When Sr<sub>7</sub>H<sub>12</sub>Cl<sub>2</sub> in P-6, hexagonal is calculated with DFT-r2SCAN, the bulk elastic modulus is 41 GPa.